Calculated properties

Formula  Symmetry  Method  Remark  Net moment per formula unit [μB]
NiYBaO4  P21/m, No. 11  r²SCAN+U  the magnetic order is undecided  1.00
AlCu3  I4/mmm, No. 139  r2SCAN meta-GGA  -  0.00
Pt2O3Cl2  I41  r2SCAN meta-GGA  -  0.00
MgAl2O4  R3m  r2SCAN meta-GGA  -  0.00
Co2Ni  Fd-3m  r2SCAN meta-GGA  -  4.45
hexagonal gadolinium oxide  -  optB86b-vdW+U  other calculations of this phase find no net moment  14.0
Al4Ir4Ba  I4/mmm, No. 139  r²SCAN+rVV10  -  0.00
Zn2CdMgTe4  I-42m, No. 121  HSEsol  -  0.00